DFT results

Crystal, Symmetry, Functional, Net moment per formula unit [μB]
Cd3Zr, Pm-3m, DFT-PBE, 0.00